Crystal; Symmetry; Method; Result
CaWO4; I41/a; r2SCAN+U; "unit cell volume (24 atoms) 311.8 Å³; volume per atom 12.99 Å³"
TaRhNiCu; I4̄m2; DFT (r2SCAN); unit cell volume (8 atoms) 106.0 Å³
ZrTaOs; P4/nmm; DFT (r2SCAN); "unit cell volume 107.3 Å³; number of atoms in the cell 6"
YCu₄In; Cmmm; DFT (r2SCAN); "unit cell volume (Z = 2) 195.1 Å³; volume per atom 16.26 Å³"
MoTe; P6₃/m; r2SCAN+rVV10; unit cell volume (Z = 6) 326.2 Å³
CuPt-ordered Ga₂AsSb; -; DFT-PBEsol; "unit cell volume (hexagonal axes) 309.4 Å³; number of formula units Z 3; volume per atom 25.79 Å³"
NaIr₂Si₂; I4/mmm; DFT (r2SCAN); "unit cell volume 162.6 Å³; number of formula units Z 2"
YSF; P4/nmm; SevenNet-l3i5 (machine-learned potential); "unit cell volume 116.0 Å³; number of atoms in the cell 6"
delafossite LaCuO₂; -; DFT (r2SCAN); "unit cell volume (hexagonal axes) 217.1 Å³; number of formula units Z 3"
HoBiTe₃; R3c; DFT (r2SCAN); "unit cell volume (hexagonal axes) 1100 Å³; number of formula units Z 6; volume per atom 36.66 Å³"
Ca₄Zn; I4/mmm; DFT-PBEsol; "unit cell volume 335.0 Å³; number of formula units Z 2; volume per atom 33.50 Å³"
Pt₁₀HgPbSi₂; Pmmm; PET-OMat-S (machine-learned potential); unit cell volume (14 atoms) 232.9 Å³